First-principles data

According to DFT-r2SCAN, N2SSc3 (P-3m1, No. 164) has a light transmittance τ_v of a 10 nm layer of 82 %, a hyperbolic spectral bandwidth Δ(ħω) of 0.63 eV and a mean ε2 over 800–2500 nm (interband only, no Drude term) of 9.0.
At the DFT-r2SCAN level, F9NaPb2Rb3 (P-3m1, No. 164) shows a light transmittance τ_v of a 10 nm layer of 97 %, a hyperbolic spectral bandwidth Δ(ħω) of 0.47 eV and a mean ε2 over 800–2500 nm (interband only, no Drude term) of 1.1.
At the r²SCAN+rVV10 level, S8SbZr3 (R-3m, No. 166) shows a light transmittance τ_v of a 10 nm layer of 46 %, a hyperbolic spectral bandwidth Δ(ħω) of 0.34 eV and a mean ε2 over 800–2500 nm (interband only, no Drude term) of 0.80.
At the DFT-r2SCAN level, SrCuSn (P-6m2) shows a light transmittance τ_v of a 10 nm layer of 45 %, a hyperbolic spectral bandwidth Δ(ħω) of 0.37 eV and a mean ε2 over 800–2500 nm (interband only, no Drude term) of 11.
According to DFT-r2SCAN, Ag3F (Pmm2, No. 25) has a light transmittance τ_v of a 10 nm layer of 58 %, a hyperbolic spectral bandwidth Δ(ħω) of 1.26 eV and a mean ε2 over 800–2500 nm (interband only, no Drude term) of 0.62.
According to r²SCAN+rVV10, CaO2Y2 (I4/mmm, No. 139) has a light transmittance τ_v of a 10 nm layer of 75 %, a hyperbolic spectral bandwidth Δ(ħω) of 0.29 eV and a mean ε2 over 800–2500 nm (interband only, no Drude term) of 6.1.